Computed values

Q: What does PBEsol give for SnGeSi3 [C2/m, no. 12]?
A: The unit-cell volume is 461.7 Å³ and the number of formula units Z is 4.

Task: estimate the r2SCAN+rVV10 result for NdP3O9 [C222_1, no. 20].
Answer: unit-cell volume (Z = 4) 691.1 Å³

Q: What does r2SCAN give for TaHfW2 intermetallic [Fm-3m, no. 225]?
A: The unit-cell volume is 279.8 Å³, the number of formula units Z is 4 and the volume per atom is 17.49 Å³.

Task: estimate the rSCAN result for TiAl3-type TaPt3.
Answer: unit-cell volume (Z = 2) 125.1 Å³

Task: estimate the PBEsol result for Nb5Pd2 intermetallic [I4/mmm, no. 139].
Answer: unit-cell volume (14 atoms) 234.1 Å³ and volume per atom 16.72 Å³

Task: estimate the SevenNet-0 (machine-learned potential) result for PdNiGe2 [P21/c].
Answer: unit-cell volume 242.1 Å³, number of formula units Z 4 and volume per atom 15.13 Å³

Q: What does r2SCAN+D3(BJ) give for Mo3Se5Te [Cm, no. 8]?
A: The unit-cell volume is 384.3 Å³ and the number of formula units Z is 2.

Task: estimate the PET-MAD-S 1.6 (machine-learned potential) result for LaAu2Si2 (lanthanum gold silicide) [I4/mmm, no. 139].
Answer: unit-cell volume (10 atoms) 194.8 Å³

Task: estimate the r2SCAN result for InGa8Sn intermetallic [P2/m, no. 10].
Answer: unit-cell volume 207.8 Å³ and number of atoms in the cell 10

Q: What does r2SCAN+D3(BJ) give for TiGa2 intermetallic [Cmmm, no. 65] (remark: doubtful: the cells may differ in a second way, such as a distortion that only some of them made, so their differences needn't come from the stated change)?
A: The unit-cell volume is 91.69 Å³, the number of formula units Z is 2 and the volume per atom is 15.28 Å³.

Task: estimate the PBEsol result for Cs2AgSbCl6 double perovskite.
Answer: unit-cell volume (Z = 4) 1180 Å³

Q: What does LDA give for TiN (titanium nitride)?
A: The unit-cell volume is 72.58 Å³ and the number of formula units Z is 4.